HSE06 hybrid DFT predicts that TaVN₂ in P321 has a unit-cell volume (Z = 3) of 122.8 Å³.

GGA-PBEsol predicts that KCoO₂ in R3̄m has a unit cell volume (hexagonal axes, Z = 3) of 130.3 Å³.

MACE-MPA-0+D3(BJ) (machine-learned potential) gives Sn₃S₂Se₄ in Cm a unit-cell volume (18 atoms) of 441.6 Å³.

vdW-DF3-opt1 predicts that Al2PAs in P3m1 has a cell volume (12 atoms) of 261.5 Å³ and a volume per atom of 21.79 Å³.